Within LDA, SnCd2GeP4 (space group I-4) is found to have a unit cell volume of 366.3 Å³ and a number of formula units Z of 2.